With PBEsol + spin-orbit coupling, we obtain for Ir₂ZrIn (I4/mmm, #139) a resistivity temperature coefficient α at 300 K of 0.35 % per K, a ρ(77 K) of 1.8 μΩ·cm, a resistivity of a 8 nm nanowire along the most favorable of the three axes at 300 K of 6.4 μΩ·cm, a 300 K current-weighted mean free path of conduction electrons of 16 nm, a Drude scattering time τ at 300 K of 20 fs and a Wiedemann–Franz electronic thermal conductivity at 300 K of 76 W/(m K).
With PBEsol + spin-orbit coupling, we obtain for Hf₆NiSb₂ (P6̄2m, #189) a resistivity temperature coefficient α at 300 K of 0.35 % per K, a ρ(77 K) of 8.5 μΩ·cm, a resistivity of a 8 nm nanowire along the most favorable of the three axes at 300 K of 21 μΩ·cm, a 300 K current-weighted mean free path of conduction electrons of 4.2 nm, a Drude scattering time τ at 300 K of 10 fs and a Wiedemann–Franz electronic thermal conductivity at 300 K of 16 W/(m K).
With PBEsol + spin-orbit coupling, we obtain for D022 HfGa₃ (I4/mmm, #139) a resistivity temperature coefficient α at 300 K of 0.36 % per K, a ρ(77 K) of 2.0 μΩ·cm, a resistivity of a 8 nm nanowire along the most favorable of the three axes at 300 K of 29 μΩ·cm, a 300 K current-weighted mean free path of conduction electrons of 14 nm, a Drude scattering time τ at 300 K of 15 fs and a Wiedemann–Franz electronic thermal conductivity at 300 K of 64 W/(m K).
Calculations on NdNiSn (Pnma, #62) with DFT (r2SCAN) yield a resistivity temperature coefficient α at 300 K of 0.35 % per K, a ρ(77 K) of 15 μΩ·cm, a resistivity of a 8 nm nanowire along the most favorable of the three axes at 300 K of 68 μΩ·cm, a 300 K current-weighted mean free path of conduction electrons of 3.0 nm, a Drude scattering time τ at 300 K of 7.7 fs and a Wiedemann–Franz electronic thermal conductivity at 300 K of 9.4 W/(m K).
With DFT (r2SCAN), we obtain for LiN (Immm, #71) a resistivity temperature coefficient α at 300 K of 0.45 % per K, a ρ(77 K) of 1.4 μΩ·cm, a resistivity of a 8 nm nanowire along the most favorable of the three axes at 300 K of 15 μΩ·cm, a 300 K current-weighted mean free path of conduction electrons of 8.7 nm, a Drude scattering time τ at 300 K of 15 fs and a Wiedemann–Franz electronic thermal conductivity at 300 K of 33 W/(m K).
With PBEsol + spin-orbit coupling, we obtain for Zr₅CuBi₃ (P6₃/mcm, #193) a resistivity temperature coefficient α at 300 K of 0.35 % per K, a ρ(77 K) of 9.1 μΩ·cm, a resistivity of a 8 nm nanowire along the most favorable of the three axes at 300 K of 33 μΩ·cm, a 300 K current-weighted mean free path of conduction electrons of 5.2 nm, a Drude scattering time τ at 300 K of 13 fs and a Wiedemann–Franz electronic thermal conductivity at 300 K of 14 W/(m K).
Calculations on HoNi₂Si₂ (I4/mmm, #139) with DFT (r2SCAN) yield a resistivity temperature coefficient α at 300 K of 0.38 % per K, a ρ(77 K) of 2.4 μΩ·cm, a resistivity of a 8 nm nanowire along the most favorable of the three axes at 300 K of 19 μΩ·cm, a 300 K current-weighted mean free path of conduction electrons of 7.0 nm, a Drude scattering time τ at 300 K of 11 fs and a Wiedemann–Franz electronic thermal conductivity at 300 K of 44 W/(m K).
Calculations on MgPd₇As₂ (I4/mmm, #139) with DFT (r2SCAN) yield a resistivity temperature coefficient α at 300 K of 0.35 % per K, a ρ(77 K) of 2.5 μΩ·cm, a resistivity of a 8 nm nanowire along the most favorable of the three axes at 300 K of 33 μΩ·cm, a 300 K current-weighted mean free path of conduction electrons of 16 nm, a Drude scattering time τ at 300 K of 21 fs and a Wiedemann–Franz electronic thermal conductivity at 300 K of 53 W/(m K).